* post-perovskite sodium nickel fluoride: MACE-MPA-0 (machine-learned potential) unit cell volume (20 atoms) 234.9 Å³, volume per atom 11.74 Å³
* LaYSn2 (Pm): HSE06 unit cell volume 118.9 Å³, number of atoms in the cell 4
* Mg2GeO4 (magnesium orthogermanate) (I-42d): MACE-MPA-0 (machine-learned potential) unit cell volume 352.8 Å³, number of atoms in the cell 28
* K2NaLiSe2 (P-4m2): WC unit cell volume (6 atoms) 159.2 Å³, volume per atom 26.53 Å³
* IrOsO4 (I41md): PBEsol unit cell volume (24 atoms) 252.5 Å³
* TiTaNi2AlSi3 (Pmm2): PBEsol unit cell volume (Z = 1) 106.6 Å³
* PtPd3Ge4 (Pm): SevenNet-l3i5 (machine-learned potential) unit cell volume 134.3 Å³, number of atoms in the cell 8
* LaAgSi (I41md): PET-OMAD-S (machine-learned potential) unit cell volume (12 atoms) 274.6 Å³
* Pr2TiAlO6 (R-3): r²SCAN+rVV10 (remark: doubtful: the cell isn't fully relaxed) unit cell volume (hexagonal axes, Z = 3) 337.4 Å³
* PbSn4Te5 (R-3m): BLYP unit cell volume (hexagonal axes, 30 atoms) 1093 Å³
* cubic magnesium germanide: PBE unit cell volume (12 atoms) 264.0 Å³
* PdPt3Si2 (Pmc21): r2SCAN unit cell volume 174.8 Å³, number of formula units Z 2, volume per atom 14.57 Å³
* 2H-WTe2 (P63/mmc): rVV10 unit cell volume 159.7 Å³, number of atoms in the cell 6, volume per atom 26.62 Å³
* Li4PtH6 (C2/m): r2SCAN unit cell volume 414.0 Å³, number of formula units Z 4
* Bi2SiO5 (Cmc21): PBE unit cell volume 465.5 Å³, number of atoms in the cell 32, volume per atom 14.55 Å³
* Cs4AlVP4 (I222): PBE unit cell volume (Z = 2) 693.5 Å³
* NaCuPuTe3 (Cmcm): r²SCAN+rVV10 unit cell volume 694.8 Å³, number of formula units Z 4, volume per atom 28.95 Å³
* AgAlS2 (P3m1): HSE06 unit cell volume 73.31 Å³, number of formula units Z 1, volume per atom 18.33 Å³
* Fe3Si (Pm-3m): PET-OMat-S (machine-learned potential) unit cell volume (Z = 1) 45.62 Å³
* Cu2GeO3 (Imm2): r2SCAN unit cell volume 142.1 Å³, number of formula units Z 2
* YMgCu10 (Pmmm): r2SCAN unit cell volume (12 atoms) 168.6 Å³
* TiSi3O8 (P3m1): rigid-ion Morse (force field) unit cell volume (Z = 1) 221.8 Å³, volume per atom 18.48 Å³
* ZrIBr (R-3m): r²SCAN+rVV10 unit cell volume (hexagonal axes) 500.0 Å³, number of atoms in the cell 18
* Ba3ZnTiWO9 (P63mc): HSE06 unit cell volume (30 atoms) 414.6 Å³, volume per atom 13.82 Å³
* LaRhO3 (Pnma): vdW-DF-cx unit cell volume 247.2 Å³, number of atoms in the cell 20, volume per atom 12.36 Å³
* Ti12Ga3Sn (Pmmm): r2SCAN unit cell volume (16 atoms) 267.4 Å³, volume per atom 16.71 Å³
* CuCo2S4 (Fd-3m): MACE-MPA-0 (machine-learned potential) unit cell volume 858.6 Å³, number of atoms in the cell 56, volume per atom 15.33 Å³
* Zr5Ru4In (P4/mmm): r2SCAN unit cell volume 183.0 Å³, number of atoms in the cell 10, volume per atom 18.30 Å³
* Ti6MoCo5 (Immm): MACE-MPA-0 (machine-learned potential) unit cell volume 327.0 Å³, number of formula units Z 2
* Ta (Im-3m): revPBE unit cell volume (2 atoms) 37.03 Å³
* CdZn2SSe2 (I-4m2): PBEsol unit cell volume 275.9 Å³, number of atoms in the cell 12
* SnSiSSe3 (P3m1): r²SCAN+D3(BJ) unit cell volume 138.4 Å³, number of atoms in the cell 6